| Crystal | Method | Remark | High-frequency relative permittivity (ε∞) | εs |
|---|---|---|---|---|
| amorphous Si49C40N11 at 2.800 g/cm³ | r2SCAN+rVV10 | a learned potential made the glass | 7.16 | 12.5 |
| amorphous Ta48Ti26W26 oxide | r2SCAN+rVV10 | a learned potential made the glass | 4.28 | 20.2 |